Calculated properties

1. lithium osmate (R-3c): PET-OMAD-S (machine-learned potential) unit cell volume (hexagonal axes, Z = 6) 291.9 Å³
2. ZrGe2O6 (P-31m): r2SCAN cell volume V 94.05 Å³, number of formula units Z 1
3. Sr6Y2O9 (P-3m1): r2SCAN+rVV10 unit cell volume (Z = 1) 271.0 Å³
4. Hf3TiPd2 (P4mm): r2SCAN unit cell volume 110.7 Å³, number of formula units Z 1
5. TiMnAu6 (P4/mmm): PBEsol unit cell volume (Z = 1) 133.5 Å³
6. Cs5H4 (P-3m1): r2SCAN+rVV10 unit cell volume (9 atoms) 335.2 Å³
7. Li2Mn3I8 (R-3m): r2SCAN+rVV10 conventional cell volume (hexagonal axes, 39 atoms) 1228 Å³, volume per atom 31.49 Å³
8. Ti4Zn5Ga (C2/m): r2SCAN unit cell volume 303.8 Å³, number of atoms in the cell 20
9. Ge3Sb4 (P63/m): r2SCAN unit cell volume 474.6 Å³, number of atoms in the cell 14
10. CrB-type NbB (Cmcm): vdW-DF3-opt2 unit cell volume 90.80 Å³, number of formula units Z 4, volume per atom 11.35 Å³
11. hexagonal La2O2S (P-3m1): HSE06 conventional cell volume (5 atoms) 98.15 Å³
12. ReNi2Zn (Pmmm): optB88-vdW unit-cell volume 49.75 Å³, number of atoms in the cell 4, volume per atom 12.44 Å³
13. aluminum monotelluride (Fm-3m): WC cell volume V (8 atoms) 199.2 Å³
14. CeRh3 (Pm-3m): LDA unit cell volume (4 atoms) 62.52 Å³, volume per atom 15.63 Å³
15. Pd2CuPb (Pmmn): PBEsol cell volume V 127.3 Å³, number of formula units Z 2, volume per atom 15.91 Å³
16. LiBaN (Pnma): r2SCAN unit cell volume 222.7 Å³, number of atoms in the cell 12, volume per atom 18.56 Å³